Computed values

Crystal & Space group & Functional & Result \\
\hline
silver indium selenide & P4/nmm & DFT-PBEsol & volume of the unit cell 175.0 Å³; number of formula units Z 2; volume per atom 21.88 Å³ \\
kagome iron germanide & - & HSEsol & volume of the unit cell 89.94 Å³; number of atoms in the cell 6; volume per atom 14.99 Å³ \\
RbMgAgTe2 & I-4m2 & DFT-PBEsol & volume of the unit cell (10 atoms) 307.6 Å³ \\
NbW$_7$ & P2/m & DFT-PBEsol & volume of the unit cell (Z = 1) 127.1 Å³; volume per atom 15.89 Å³ \\
B$_2$Ir$_2$Lu & I4/mmm & DFT-PBEsol & volume of the unit cell (Z = 2) 127.4 Å³ \\
Si$_7$V$_4$Zn & C2/c & DFT-r2SCAN & volume of the unit cell 610.6 Å³; number of formula units Z 4 \\
S$_6$Sc$_4$Tl & Cmcm & r2SCAN+rVV10 & volume of the unit cell 912.6 Å³; number of atoms in the cell 44 \\
Ag2ZnCl4 & Fmm2 & GFN1-xTB (tight binding) & volume of the unit cell (28 atoms) 804.1 Å³ \\
F$_6$In$_2$Ti & C2/m & WC & volume of the unit cell 309.4 Å³; number of formula units Z 2 \\
GeO$_8$P$_2$Sr & C2/m & DFT-r2SCAN & volume of the unit cell (24 atoms) 292.9 Å³ \\
B19 PtTi & Pmma & DFT-PBEsol & volume of the unit cell (Z = 2) 60.37 Å³ \\
TlIn & R-3m & DFT-PBEsol & volume of the unit cell (hexagonal axes, Z = 3) 160.1 Å³ \\
La & Im-3m & DFT-PBEsol & volume of the unit cell (2 atoms) 70.00 Å³ \\
In$_2$N$_4$ScY & I4/mmm & DFT-PBE & volume of the unit cell 210.9 Å³; number of atoms in the cell 16 \\
AsCrTe & Pca2$_1$ & DFT-r2SCAN & volume of the unit cell 262.0 Å³; number of atoms in the cell 12 \\
B$_2$CeOs & Pnma & DFT-r2SCAN & volume of the unit cell (16 atoms) 205.6 Å³; volume per atom 12.85 Å³ \\